crystal & space group & system & functional & result \\
\hline
CrMg$_{14}$CaO$_{16}$ & Pmmm & - & r2SCAN+U & K/G 1.36; speed of longitudinal sound waves 9.31 km s⁻¹; shear sound velocity 5.67 km s⁻¹; mean sound speed 6.26 km s⁻¹; θ$_{D}$ 874 K; lower limit of lattice thermal conductivity 2.5 W/m·K \\
skippenite (Bi$_{2}$Se$_{2}$Te) & - & +0.75% equibiaxial strain in (0001) & HSE06+D3(BJ) & lowest Γ-point phonon frequency excluding acoustic modes (imaginary reported as negative) 46.11 cm-1 \\